Compound; Space group; Functional; ΔE_f [eV/atom]; lab value
CaPd₂As₂; I4/mmm, #139; r²SCAN+rVV10; -0.80; -
NaLi₂Cu₂S₃; R-3m, #166; r²SCAN+rVV10; -0.96; -
V₃O₇; P6₃/m, #176; DFT (r2SCAN); -2.49; V3O7 (C2/c): formation enthalpy = -2327.9 kJ/mol (298 K)
Na4OI2; I4/mmm; DFT (r2SCAN); -1.46; -